DFT results

According to r2SCAN+U+rVV10, Cr₂O₅ [Cmcm] has a conduction-band mass along the layers of 8.1 m₀, an electron DOS effective mass of 16 m₀, a NC (300 K) of 1.7e+21 per cm³, an energy difference from the first conduction band to the next with the same spin of 0.03 eV, an effective mass (holes) of 10 m₀ and an effective hole mass in the layer plane of 7.2 m₀. At the r2SCAN level, a LaPd₃/AlGaSb₂ (001) Schottky junction shows a specific interfacial energy of -0.63 J/m². According to r2SCAN+U, ZnNiSnO4 [Imma] (at 600 K) has a κL of 11 W/m·K, a κL (isotopically pure) of 11 W/m·K, a lattice thermal conductivity κL for 100 nm grains of 5.9 W/m·K, a phonon thermal diffusivity Dph of 3.2 mm²/s, an isochoric heat capacity per unit volume of 3.39 MJ/(m³ K) and a mode-heat-capacity-weighted average anharmonic linewidth as a percentage of frequency of 2.7. According to r2SCAN, ZrAu₆Ga [C2/m] has a zirconium 4d density of states at the Fermi energy per eV per zirconium atom of 0.65, a gold 5d density of states at the Fermi energy per eV per gold atom of 0.061, a gallium 4s density of states at the Fermi energy per eV per gallium atom of 0.087 and a gallium 4p density of states at the Fermi energy per eV per gallium atom of 0.27. According to r2SCAN, GaAlSSe₂ [Cc] (-4.5% biaxial strain in (001), no Poisson relaxation) has a lowest Γ-point phonon frequency excluding acoustic modes (imaginary reported as negative) of 65.29 cm-1. According to r2SCAN, Sr₂PdAmO₆ [P2₁/c] has an electron occupation of the 4d subshell per palladium atom of 7.9, a band center ε_4d − EF of occupied Pd states of -4.52 eV, an electron occupation of the 6d subshell per americium atom of 1.5, a band center ε_6d − EF of occupied Am states of -4.13 eV, an electron occupation of the 5f subshell per americium atom of 5.9 and a band center ε_5f − EF of occupied Am states of -1.80 eV. At the r2SCAN shifted to the HSE06 gap level, Pd₂P₂O₇ [C2/m] shows a refractive index extrapolated to infinite wavelength of 1.93, a high-frequency dielectric constant ε∞ of 3.73, a real part of the complex refractive index at 589 nm of 2.01, a static electronic birefringence of 0.350, a birefringence Δn at 589 nm of 0.422 and an Abbe number (νd) of 13. According to HSE06, the (101) face of Cu₂HgSiSe₄ [I4̄2m] (terminated by a half-occupied layer of Hg, with Se beneath, from the bulk band edges) has a surface ionization potential of 5.36 eV.